Crystal, Space group, Case, Theory, Zero-phonon line for electron capture in charge state 0 [eV], E_rel (e⁻ capture at q = 0) [eV], Mean phonon energy ħω for electron capture at q = 0 [meV], Lower bound on the Huang–Rhys factor S for electron capture in charge state 0, Classical activation energy for non-radiative electron capture by a centre of charge 0 [eV], PL band maximum ħω_max for radiative capture of a CBM electron in charge state 0 [eV]
La2Ti2SiO9, "C2/m, #12", "N atom occupying an O lattice site (NO), 4i site at (0.47, 0, 0.81)", r2SCAN with HSE06 band edges, 2.55, 1.29, 65, 19.8, 0.31, 1.26